[r2SCAN] SnO(SO4) (space group C2/c): electron mass 6° off the c-axis = 0.49 mₑ, m_e* at 6° from the (100) plane normal = 0.71 mₑ, electron effective mass along b = 0.73 mₑ
[r2SCAN] lanthanum copper tin sulfide LaCuSnS3 (space group P2_1/m): electron effective mass along b = 0.47 mₑ, electron m* (∥ a) = 0.77 mₑ, effective mass of electrons along the ab-plane normal = 3.2 mₑ
[r²SCAN+rVV10] cesium yttrium zinc selenide CsYZnSe3 (space group Cmcm): electron m* (∥ a) = 0.28 mₑ, electron m* (∥ c) = 1.3 mₑ, electron effective mass along b = 2.4 mₑ
[r²SCAN+U] sodium cerium titanium oxide NaCeTi2O6 (space group Pmn2_1): electron m* (∥ a) = 0.66 mₑ, electron effective mass along b = 1.5 mₑ, electron m* (∥ c) = 1.5 mₑ
[r2SCAN] cesium calcium tantalum oxide Cs2CaTa2O7 (space group I4/mmm): m_e* in the ab plane = 0.32 mₑ
[r²SCAN+rVV10] NiP2Se6 (space group C2): m_e* at 8° from the (100) plane normal = 1.0 mₑ, electron mass 8° off the c-axis = 1.1 mₑ, electron effective mass along b = 1.3 mₑ
[r2SCAN] silver chromium oxide Ag2Cr2O7 (space group P-1): electron effective mass at 18° from [11−1] = 3.7 mₑ, electron effective mass at 16° from [101] = 4.0 mₑ, electron effective mass at 15° from [1−1−1] = 7.1 mₑ
[r²SCAN+rVV10] C12H12O3SeW (space group P-1): m_e* at 12° from the (100) plane normal = 7.0 mₑ, m_e* at 9° from b = 8.1 mₑ, m_e* (11° from c*) = 36 mₑ
[r2SCAN] NaBaAgH4 (space group P3m1): m_e* in the ab plane = 0.96 mₑ, electron m* (∥ c) = 1.2 mₑ
[r2SCAN] lutetium yttrium vanadium oxide LuYV2O8 (space group I-4m2): m_e* in the ab plane = 1.4 mₑ, electron m* (∥ c) = 1.0 mₑ
[r2SCAN] barium zinc neptunium oxide BaZnNpO5 (space group C2/c): electron mass 2° off the c-axis = 1.7 mₑ, electron effective mass along b = 7.8 mₑ, m_e* at 2° from the (100) plane normal = 9.0 mₑ
[r²SCAN+rVV10] Y3GaSe6 (space group Cmc21): electron m* (∥ c) = 0.55 mₑ, electron effective mass along b = 0.75 mₑ, electron m* (∥ a) = 1.4 mₑ
[r2SCAN] Rb2Cu(CO3)2 (space group C2/m): electron effective mass along b = 0.94 mₑ
[r2SCAN] sodium nickel rhodium sulfide Na2NiRh2S6 (space group C2/m): conduction-band effective mass along the [101] axis = 0.85 mₑ, electron effective mass along b = 1.5 mₑ, electron effective mass at 8° from [10−1] = 1.7 mₑ
[r2SCAN] barium strontium cobalt nitride BaSr4Co2N4 (space group P4/ncc): m_e* in the ab plane = 1.8 mₑ, electron m* (∥ c) = 1.7 mₑ
[r²SCAN+rVV10] yttrium silver scandium sulfide Y3Ag4ScS8 (space group R-3m): m_e* in the ab plane = 1.0 mₑ, electron m* (∥ c) = 9.4 mₑ
[r²SCAN+rVV10] cesium potassium sodium bromide Cs2K3NaBr6 (space group C2/m): m_e* (9° from c*) = 0.38 mₑ, electron effective mass m_e* at 9° from a = 0.39 mₑ, electron effective mass along b = 0.40 mₑ
[r2SCAN] CmClF2 (space group Cmcm): electron effective mass along b = 7.2 mₑ, electron m* (∥ c) = 37 mₑ, electron m* (∥ a) = 47 mₑ
[r²SCAN+rVV10] GaPSe3S (space group P1): m_e* (13° from c*) = 0.55 mₑ, electron effective mass m_e* at 19° from a = 0.80 mₑ, m_e* at 15° from b = 0.95 mₑ
[r²SCAN+U] calcium molybdenum oxide Ca6MoO8 (space group I4/mmm): m_e* in the ab plane = 2.0 mₑ
[r2SCAN] Na2CdGe2S6 (space group Cc): electron effective mass along b = 0.49 mₑ, electron m* (∥ a) = 0.62 mₑ, effective mass of electrons along the ab-plane normal = 1.4 mₑ
[r²SCAN+rVV10] C5H12GaN (space group P21/c): electron effective mass along b = 0.68 mₑ, electron mass 9° off the c-axis = 3.9 mₑ, m_e* at 9° from the (100) plane normal = 15 mₑ
[r2SCAN] potassium lanthanum bismuth oxide K4La3BiO8 (space group R-3m): m_e* in the ab plane = 2.9 mₑ, electron m* (∥ c) = 1.9 mₑ
[r²SCAN+rVV10] Cs2PtBr3Cl (space group Amm2): electron effective mass along b = 0.57 mₑ, electron m* (∥ c) = 0.68 mₑ, electron m* (∥ a) = 14 mₑ
[r2SCAN] Ba2TaN3 (space group Cmcm): electron m* (∥ a) = 0.55 mₑ, electron m* (∥ c) = 0.70 mₑ, electron effective mass along b = 0.88 mₑ
[r2SCAN] lutetium palladium oxide Lu2PdO4 (space group Cmce): electron m* (∥ c) = 1.4 mₑ, electron effective mass along b = 1.4 mₑ
[r2SCAN] K5ClF4 (space group R-3m): m_e* in the ab plane = 0.56 mₑ, electron m* (∥ c) = 0.57 mₑ
[r²SCAN+rVV10] rubidium silver copper chloride Rb2AgCuCl4 (space group Fddd): electron m* (∥ a) = 0.44 mₑ, electron effective mass along b = 0.44 mₑ, electron m* (∥ c) = 0.46 mₑ
[r2SCAN] LiMnOsO6 (space group C2): m_e* at 9° from the (100) plane normal = 2.6 mₑ, electron mass 9° off the c-axis = 6.4 mₑ, electron effective mass along b = 8.0 mₑ
[r²SCAN+rVV10] barium palladium sulfide Ba6PdS5 (space group C2/m): electron effective mass at 5° from [10−1] = 1.2 mₑ, electron effective mass at 5° from [101] = 1.5 mₑ, electron effective mass along b = 2.2 mₑ
[r2SCAN] Ac3Ga2RhO9 (space group P-3m1): m_e* in the ab plane = 0.61 mₑ, electron m* (∥ c) = 0.84 mₑ
[r2SCAN] lithium scandium technetium oxide Li3Sc3TcO8 (space group R-3m): m_e* in the ab plane = 1.9 mₑ, electron m* (∥ c) = 3.5 mₑ